Simulation summary

We ran DFT (PBE) on Ti2TaC3 in Immm, orthorhombic and found that its volume of the unit cell is 126.7 Å³ and its number of atoms in the cell is 12.
When GaTl2Ni5 in I4/mmm, tetragonal is calculated with r2SCAN meta-GGA, the unit cell volume is 252.0 Å³ and the number of atoms in the cell is 16.
When CuAgIrPt in P3m1, trigonal is calculated with DFT (PBE), the unit cell volume is 60.06 Å³ and the number of atoms in the cell is 4.
When Sb2AsS2 in C2/m is calculated with rVV10, the unit-cell volume (20 atoms) is 513.7 Å³ and the volume per atom is 25.68 Å³.